DFT results

SevenNet-l3i5 (machine-learned potential) run on CoTiCl6 in R-3, rhombohedral finished: cell volume V (hexagonal axes, 24 atoms) = 543.7 Å³, volume per atom = 22.65 Å³
CHGNet 0.3.0 (machine-learned potential) run on B1 LaS finished: cell volume V (8 atoms) = 203.0 Å³, volume per atom = 25.37 Å³
DFT (PBEsol) run on Ta2Nb2WP5 in R-3m, rhombohedral finished: conventional cell volume (hexagonal axes, Z = 3) = 469.8 Å³
r2SCAN meta-GGA run on TaTiMo in I4mm, tetragonal finished: volume of the conventional unit cell (Z = 2) = 100.3 Å³
PET-OMat-S (machine-learned potential) run on KAgC2 in P4_2/mmc, tetragonal finished: volume of the unit cell (8 atoms) = 211.4 Å³, volume per atom = 26.42 Å³
LDA+U run on Cd3ZnO4 in P-43m, cubic finished: volume of the unit cell = 114.4 Å³, number of formula units Z = 1, volume per atom = 14.30 Å³
r²SCAN+rVV10 run on Sr(SH)Br in P63mc finished: conventional cell volume (8 atoms) = 207.1 Å³
r2SCAN meta-GGA run on Zr2CuSb3 in P-4m2 finished: conventional cell volume = 133.1 Å³, number of formula units Z = 1
r2SCAN meta-GGA run on Ca6SeTeS4 in C2, monoclinic finished: unit cell volume (Z = 2) = 605.8 Å³
GFN1-xTB (tight binding) run on InGa5P3As3 in P3m1, trigonal finished: cell volume V = 281.6 Å³, number of atoms in the cell = 12
DFT (PBEsol) run on Hg4SnSe5 in I4/mmm, tetragonal finished: unit cell volume = 466.8 Å³, number of formula units Z = 2
MS2 run on TiZnAl in P-6m2, hexagonal finished: unit cell volume = 45.70 Å³, number of formula units Z = 1
r2SCAN meta-GGA run on Cu2SiSe3 in Cmc2_1, orthorhombic finished: conventional cell volume = 496.6 Å³, number of formula units Z = 4
rVV10 run on ordered WS0.5Se1.5 in P3m1, trigonal finished: unit cell volume = 122.8 Å³, number of atoms in the cell = 6
r²SCAN+rVV10 run on LiGaI4 in Pc, monoclinic finished: volume of the conventional unit cell = 456.4 Å³, number of atoms in the cell = 12
PBE0 run on Cu3VO4 in I-42m, tetragonal finished: unit-cell volume (Z = 2) = 189.4 Å³
MACE-MPA-0 (machine-learned potential) run on ScZrZn2 in Fm-3m, cubic finished: cell volume = 295.1 Å³, number of atoms in the cell = 16, volume per atom = 18.44 Å³
r²SCAN+rVV10 run on Ag2HgAs2 in Cmcm, orthorhombic finished: cell volume = 495.6 Å³, number of atoms in the cell = 20
r2SCAN meta-GGA run on Li2SrGe in Pmmn, orthorhombic finished: conventional cell volume = 184.2 Å³, number of formula units Z = 2
optB86b-vdW run on SbSeBr in Pnma finished: unit cell volume (12 atoms) = 345.1 Å³
r2SCAN meta-GGA run on Ba2PdO2F2 in I4/mmm finished: unit cell volume (14 atoms) = 242.6 Å³
DFT (PBEsol) run on MnFe4Pt3 in Pmm2 (remark: not the ground state; doubtful) finished: volume of the conventional unit cell (8 atoms) = 102.4 Å³
BEEF-vdW run on La2Sn2Te in I4/mmm finished: unit cell volume = 647.6 Å³, number of formula units Z = 4
revPBE run on Nb6CN5 in P2/m, monoclinic finished: unit cell volume = 132.8 Å³, number of formula units Z = 1, volume per atom = 11.06 Å³
HSE06 hybrid DFT run on LiAgSc2Se2S2 in R-3m, rhombohedral finished: volume of the conventional unit cell (hexagonal axes, 24 atoms) = 479.3 Å³
r2SCAN meta-GGA run on BaB2O4 in Pbca finished: unit cell volume = 394.8 Å³, number of formula units Z = 4, volume per atom = 14.10 Å³
DFT (PBEsol) run on CaSe in Pm-3m finished: cell volume (2 atoms) = 46.40 Å³, volume per atom = 23.20 Å³
HSE06 hybrid DFT run on hexagonal Mg3BN3 finished: unit cell volume = 173.2 Å³, number of formula units Z = 2
r2SCAN meta-GGA run on 2H-AuAlO2 in P6_3/mmc, hexagonal finished: conventional cell volume = 89.04 Å³, number of formula units Z = 2
r2SCAN meta-GGA run on CsNa2 in Imma, orthorhombic finished: unit cell volume (Z = 4) = 738.4 Å³
PET-MAD-S 1.6 (machine-learned potential) run on YNbN2S in P-6m2, hexagonal finished: conventional cell volume = 149.3 Å³, number of formula units Z = 2, volume per atom = 14.93 Å³
SevenNet-0 (machine-learned potential) run on NbTe4 in P4/mcc, tetragonal finished: unit cell volume (10 atoms) = 306.6 Å³, volume per atom = 30.66 Å³